Simulation summary

| Formula | Symmetry | Case | Theory | Remark | Result |
|---|---|---|---|---|---|
| Bi2ZnF8 | C2/m | electrons | HSE06 + SOC | - | (S²σ/τ)_max at T = 300 K 11 ×10¹⁰ W/(m K² s); (S²σ/τ)_max at T = 600 K 21 ×10¹⁰ W/(m K² s); (S²σ/τ)_max at T = 900 K 29 ×10¹⁰ W/(m K² s) |
| Cs2MgH4 | I4/mmm | electrons | r2SCAN + SOC | - | highest power factor normalised by the relaxation time at 300 K with a Seebeck coefficient of magnitude no less than 100 microvolts per K 13 ×10¹⁰ W/(m K² s) |
| Pb2PdCl6 | P21/c | electrons | HSE06 + SOC | The electrons are so heavy that they may hop rather than move in bands, which the calculation assumes | (S²σ/τ)_max at T = 300 K 8.1 ×10¹⁰ W/(m K² s); (S²σ/τ)_max at T = 600 K 6.1 ×10¹⁰ W/(m K² s); (S²σ/τ)_max at T = 900 K 4.5 ×10¹⁰ W/(m K² s) |
| C12H12F4O8Zn | P-1 | electrons | r2SCAN + SOC | - | (S²σ/τ)_max at T = 300 K 5.7 ×10¹⁰ W/(m K² s); (S²σ/τ)_max at T = 600 K 6.5 ×10¹⁰ W/(m K² s); (S²σ/τ)_max at T = 900 K 5.7 ×10¹⁰ W/(m K² s) |
| CsAu₃S₂ | P-3m1 | conduction electrons | r2SCAN + SOC | - | (S²σ/τ)_max at T = 300 K 17 ×10¹⁰ W/(m K² s); (S²σ/τ)_max at T = 600 K 50 ×10¹⁰ W/(m K² s); (S²σ/τ)_max at T = 900 K 78 ×10¹⁰ W/(m K² s) |
| AgHg2InS4 | I-42m | holes | HSE06 + SOC | - | highest power factor normalised by the relaxation time at 300 K with a Seebeck coefficient of magnitude no less than 100 microvolts per K 13 ×10¹⁰ W/(m K² s) |
| Sr₂Zn₂O₂TeS | P3m1 | conduction electrons | HSE06 + SOC | - | (S²σ/τ)_max at T = 300 K 2.6 ×10¹⁰ W/(m K² s); (S²σ/τ)_max at T = 600 K 7.4 ×10¹⁰ W/(m K² s); (S²σ/τ)_max at T = 900 K 12 ×10¹⁰ W/(m K² s) |
| pyrite-type MgO₂ | - | conduction electrons | r2SCAN + SOC | - | (S²σ/τ)_max at T = 300 K 53 ×10¹⁰ W/(m K² s); (S²σ/τ)_max at T = 600 K 67 ×10¹⁰ W/(m K² s); (S²σ/τ)_max at T = 900 K 71 ×10¹⁰ W/(m K² s) |
| Rb₂PtAs₂ | Cmcm | p-type carriers | HSE06 + SOC | - | (S²σ/τ)_max at T = 300 K 26 ×10¹⁰ W/(m K² s); (S²σ/τ)_max at T = 600 K 34 ×10¹⁰ W/(m K² s); (S²σ/τ)_max at T = 900 K 38 ×10¹⁰ W/(m K² s) |
| příbramite (CuSbSe₂) | - | conduction electrons | r2SCAN + SOC | The undoped crystal's own electrons and holes change the coefficient by 10 μV/K or more up to 10¹⁸ per cm³ at 600 K and up to 10¹⁹ at 900 K, and the second set's often at heavier doping and lower temperature too. Those values hang on the gap, and on giving electrons and holes the same relaxation time. r2SCAN usually makes a gap too narrow | (S²σ/τ)_max at T = 300 K 29 ×10¹⁰ W/(m K² s); (S²σ/τ)_max at T = 600 K 65 ×10¹⁰ W/(m K² s); (S²σ/τ)_max at T = 900 K 89 ×10¹⁰ W/(m K² s) |
| CsLuW2O8 | P2/c | electrons | r2SCAN + SOC | The electrons are so heavy that they may hop rather than move in bands, which the calculation assumes | (S²σ/τ)_max at T = 300 K 7.7 ×10¹⁰ W/(m K² s); (S²σ/τ)_max at T = 600 K 9.9 ×10¹⁰ W/(m K² s); (S²σ/τ)_max at T = 900 K 9.1 ×10¹⁰ W/(m K² s) |
| Pb₂VO₂F₅ | P-1 | p-type carriers | r2SCAN + SOC | - | (S²σ/τ)_max at T = 300 K 8.8 ×10¹⁰ W/(m K² s); (S²σ/τ)_max at T = 600 K 16 ×10¹⁰ W/(m K² s); (S²σ/τ)_max at T = 900 K 20 ×10¹⁰ W/(m K² s) |